With r2SCAN+rVV10, we obtain for Bi2MgTiO6 (R3) a volume of the conventional unit cell (hexagonal axes) of 371.4 Å³ and a number of atoms in the cell of 30.
Calculations on Sb₂RuFeO₆ (Pmm2) with DFT (PBEsol) (remark: doubtful) yield a volume of the conventional unit cell (10 atoms) of 127.4 Å³.
Calculations on Be₄TeO₇ (F-43m) with r2SCAN meta-GGA yield a volume of the conventional unit cell (48 atoms) of 435.8 Å³.
With DFT-LDA, we obtain for MgRhAs₂ (R3m) a volume of the conventional unit cell (hexagonal axes) of 268.9 Å³, a number of formula units Z of 3 and a volume per atom of 22.41 Å³.
With r2SCAN meta-GGA, we obtain for Si (C2/m) a volume of the conventional unit cell (16 atoms) of 335.2 Å³.
Calculations on alpha-cristobalite SiO₂ with Vashishta (force field) yield a volume of the conventional unit cell (Z = 4) of 162.6 Å³.
With r2SCAN meta-GGA, we obtain for LaNi2 (P6/mmm) a volume of the conventional unit cell (3 atoms) of 57.39 Å³.
With r2SCAN meta-GGA, we obtain for BaSiTe₃ (P-1) a volume of the conventional unit cell of 375.3 Å³ and a number of atoms in the cell of 10.
With DFT (PBEsol), we obtain for CaC2-type BaO₂ a volume of the conventional unit cell (Z = 2) of 96.18 Å³.
With r2SCAN meta-GGA, we obtain for CdZn₄Se₃Te₂ (Cm) a volume of the conventional unit cell of 521.3 Å³ and a number of formula units Z of 2.
With DFT (PBE), we obtain for HAuO₂ (Pmn2₁) (remark: doubtful: the cell's symmetry or starting geometry may have kept it from a lower structure) a volume of the conventional unit cell (8 atoms) of 82.96 Å³.
With r2SCANh, we obtain for CsAuO₂ (Cmcm) a volume of the conventional unit cell of 392.0 Å³ and a number of atoms in the cell of 16.